DFT results

Formula & Space group & Method & Result \\
\hline
AlInPd$_{3}$Pt$_{3}$ & C2/m, No. 12 & optB88-vdW & unit-cell volume (16 atoms) 254.1 Å³; volume per atom 15.88 Å³ \\
HgPdZr & P4/nmm, No. 129 & SevenNet-l3i5 (machine-learned potential) & unit cell volume (6 atoms) 123.9 Å³ \\
tetragonal perovskite KNbO$_{3}$ & - & CHGNet 0.3.0+D3(BJ) (machine-learned potential) & volume of the conventional unit cell (Z = 1) 66.69 Å³ \\
LiN$_{2}$W & P6$_{3}$/mmc, No. 194 & PBE & volume of the conventional unit cell (Z = 2) 79.76 Å³ \\
Fe$_{2}$O$_{7}$P$_{2}$ & C2/m, No. 12 & r2SCAN & cell volume (22 atoms) 241.3 Å³; volume per atom 10.97 Å³ \\
tetradymite-type Sb$_{2}$SeTe$_{2}$ & R-3m, No. 166 & r²SCAN+rVV10 & unit-cell volume (hexagonal axes, Z = 3) 465.8 Å³ \\
Ti3ZnN & P63/mmc & rMS-RPBEl & conventional cell volume 138.4 Å³; number of atoms in the cell 10 \\
C$_{3}$Ge$_{4}$Hf$_{3}$Si$_{4}$ & R3m, No. 160 & rVV10 & volume of the conventional unit cell (hexagonal axes, 42 atoms) 731.9 Å³ \\
CN$_{5}$Zr$_{6}$ & P2/m, No. 10 & r2SCAN & unit cell volume 146.9 Å³; number of atoms in the cell 12 \\
Ca$_{2}$P$_{3}$Pt$_{7}$Zr & I-4m2, No. 119 & PBEsol & volume of the unit cell 440.5 Å³; number of formula units Z 2; volume per atom 16.94 Å³ \\
CsCd4As3 & P4/mmm & PBEsol & cell volume V (8 atoms) 214.9 Å³ \\
BiO$_{3}$Y & P-3m1, No. 164 & PBEsol & unit cell volume (Z = 2) 142.5 Å³ \\
Cl$_{2}$S$_{2}$W & C2/m, No. 12 & r²SCAN+rVV10 & unit cell volume (Z = 4) 464.6 Å³ \\
As$_{2}$Ba$_{3}$In$_{2}$P$_{2}$ & Cm, No. 8 & r2SCAN & cell volume V 558.5 Å³; number of atoms in the cell 18 \\
ordered Ba$_{0.2}$Ca$_{0.8}$Te & C2/m, No. 12 & r2SCAN & unit cell volume (20 atoms) 694.2 Å³; volume per atom 34.71 Å³ \\
CdMg$_{2}$Se$_{3}$ & I-4m2, No. 119 & r²SCAN+rVV10 & unit-cell volume 321.6 Å³; number of atoms in the cell 12; volume per atom 26.80 Å³ \\